Computed values

sodium tin fluoride (Na₂SnF₆) [P4₂/mnm] was studied in r²SCAN, where its unit cell volume equals 256.1 Å³ and its number of atoms in the cell equals 18.